Simulation summary

compound  symmetry  case  theory  remark  result
MoTi  No. 59  (100) surface, 4.4 Å film  DFT-r2SCAN  -  density of states within about 0.2 eV of the Fermi energy 1.328 states/eV per atom
Zn$_5$Ni  No. 155  -  DFT (LDA)  -  density of states within about 0.2 eV of the Fermi energy 0.320 states/eV per atom
TaNb$_2$HfC$_4$  No. 10  -  HSEsol  -  density of states within about 0.2 eV of the Fermi energy 0.262 states/eV per atom
AlAuBaGe$_2$  No. 107  -  DFT-r2SCAN  -  density of states within about 0.2 eV of the Fermi energy 0.327 states/eV per atom; directionally averaged bare plasma frequency 5.487 eV; basal-plane Drude plasma energy ħω_p 6.038 eV; ħω_p,c 4.172 eV; ρ$_{0λ}$ averaged over transport directions 15.77 10⁻¹⁶ Ω m²; basal-plane resistivity scaling figure of merit (ρ$_{0λ}$) 13.42 10⁻¹⁶ Ω m²
Sr2IrRuFe2Sn4  C222  on the lattice of Sr2IrRuFe2Ge4  DFT-r2SCAN  -  density of states within about 0.2 eV of the Fermi energy 0.538 states/eV per atom; degree of spin polarisation around E$_F$ -8.25 %; maximum local spin moment 2.681 μ_B
AuIn5  P4/mmm  -  DFT-PBEsol  -  density of states within about 0.2 eV of the Fermi energy 0.411 states/eV per atom
CuNb$_2$  No. 140  -  HSE12  -  density of states within about 0.2 eV of the Fermi energy 0.494 states/eV per atom
CuCd$_5$  No. 65  -  MS-B86bl  -  density of states within about 0.2 eV of the Fermi energy 0.351 states/eV per atom
Ta3Mn2Ni  Cmmm  -  vdW-DF  -  density of states within about 0.2 eV of the Fermi energy 0.899 states/eV per atom
Al$_3$TiZr$_4$  No. 69  -  optPBE-vdW  -  density of states within about 0.2 eV of the Fermi energy 1.056 states/eV per atom; degree of spin polarisation around E$_F$ -0.01 %; maximum local spin moment 0.425 μ_B
Ni$_2$CaSiAs  No. 107  -  DFT-PBEsol  -  density of states within about 0.2 eV of the Fermi energy 0.624 states/eV per atom; Hill-averaged shear modulus G$_H$ 56.95 GPa; E$_{VRH}$ 146.0 GPa; elastic stiffness constant C$_{11}$ 202.8 GPa; elastic stiffness constant C$_{12}$ 47.05 GPa; elastic stiffness constant C$_{13}$ 79.58 GPa
Nb2AuB2  Cmmm  -  r²SCAN+SOC  -  density of states within about 0.2 eV of the Fermi energy 0.347 states/eV per atom
V$_2$TiSi$_2$C$_5$  No. 156  on the lattice of TiNb2Si2C5  AM05  -  density of states within about 0.2 eV of the Fermi energy 0.538 states/eV per atom
NiTeS2  R-3m  (11-20) surface, 3.4 Å film  DFT-PBEsol  -  density of states within about 0.2 eV of the Fermi energy 0.679 states/eV per atom
CuRuTi$_6$  No. 139  -  WC  doubtful: the average over energy may be far from the value at the Fermi level itself, and can even change the other way  density of states within about 0.2 eV of the Fermi energy 1.016 states/eV per atom
AlGa$_3$N$_3$As  No. 6  +2.4% biaxial strain in the (001) plane  mBEEF  -  density of states within about 0.2 eV of the Fermi energy 0.031 states/eV per atom
RuNb$_4$Ta$_5$  No. 123  (101) surface, 9.5 Å film  DFT-HSE06  -  density of states within about 0.2 eV of the Fermi energy 0.763 states/eV per atom
ZnPd$_2$Ag  No. 225  started as I4/mmm  DFT-PBEsol  -  density of states within about 0.2 eV of the Fermi energy 0.196 states/eV per atom; ⟨v$_F$⟩ 9.248 10⁵ m/s; E − E(Fm$\bar{3}$m) -0.05 meV per atom; ν$_{VRH}$ 0.390
SnGaZn$_2$  No. 51  -  DFT-HSE06  doubtful  density of states within about 0.2 eV of the Fermi energy 0.278 states/eV per atom
GaTa$_4$B  No. 124  (101) surface, 9.6 Å film  DFT (LDA)  -  density of states within about 0.2 eV of the Fermi energy 0.728 states/eV per atom
AlW  No. 51  on the lattice of WIr  DFT-r2SCAN  -  density of states within about 0.2 eV of the Fermi energy 0.479 states/eV per atom; ⟨v$_F$⟩ 6.084 10⁵ m/s; directionally averaged bare plasma frequency 6.359 eV; ρ$_{0λ}$ averaged over transport directions 8.698 10⁻¹⁶ Ω m²
Ni$_2$Au$_5$  No. 139  at 2 GPa  optPBE-vdW  -  density of states within about 0.2 eV of the Fermi energy 0.650 states/eV per atom; degree of spin polarisation around E$_F$ -41.24 %; maximum local spin moment 0.383 μ_B
Ag$_3$Sc$_2$  No. 139  (110) surface, 4.9 Å film  DFT-r2SCAN  -  density of states within about 0.2 eV of the Fermi energy 0.873 states/eV per atom
Ni$_4$PtPdB$_2$  No. 38  +1.6% biaxial strain in the (001) plane  r²SCAN+rVV10  -  density of states within about 0.2 eV of the Fermi energy 0.655 states/eV per atom; E$_{strain}$ 4.842 meV per atom; average in-plane stress (σ$_{xx}$ + σ$_{yy}$)/2 (tensile > 0) 4.764 GPa
SnAg$_4$Sc  No. 216  -  revTPSS  -  density of states within about 0.2 eV of the Fermi energy 0.662 states/eV per atom
MnSeTe  No. 156  -  LDA (VWN)  -  density of states within about 0.2 eV of the Fermi energy 0.630 states/eV per atom; ⟨v$_F$⟩ 3.173 10⁵ m/s; degree of spin polarisation around E$_F$ -0.26 %; maximum local spin moment 3.066 μ_B
Co$_2$BaSb$_2$  No. 139  on the lattice of BaRh2Sb2  DFT-PBEsol  -  density of states within about 0.2 eV of the Fermi energy 0.776 states/eV per atom; degree of spin polarisation around E$_F$ 20.84 %; maximum local spin moment 0.550 μ_B
FeTi$_2$  No. 139  +0.5% biaxial strain in the (110) plane  SCAN+rVV10  -  density of states within about 0.2 eV of the Fermi energy 1.093 states/eV per atom; ⟨v$_F$⟩ 2.594 10⁵ m/s
Ag$_4$SO$_5$  No. 87  -  DFT-PBEsol  -  density of states within about 0.2 eV of the Fermi energy 0.488 states/eV per atom
In$_3$CoNi$_2$  No. 65  on the lattice of Ni2AuIn3  r²SCAN+rVV10  -  density of states within about 0.2 eV of the Fermi energy 0.581 states/eV per atom; degree of spin polarisation around E$_F$ -41.46 %; maximum local spin moment 1.862 μ_B
TcLi$_2$F$_6$  No. 164  -  vdW-DF3-opt2  doubtful: the average over energy may be far from the value at the Fermi level itself, and can even change the other way  density of states within about 0.2 eV of the Fermi energy 1.736 states/eV per atom
Ag2CuAl  P4/mmm  -  DFT-HSE06  doubtful: it relaxed to a cell whose proportions differ from the given one's by over 8%  density of states within about 0.2 eV of the Fermi energy 0.228 states/eV per atom; ⟨v$_F$⟩ 13.24 10⁵ m/s; elastic stiffness constant C$_{11}$ 145.9 GPa; elastic stiffness constant C$_{12}$ 63.96 GPa; elastic stiffness constant C$_{13}$ 110.1 GPa; elastic stiffness constant C$_{33}$ 100.5 GPa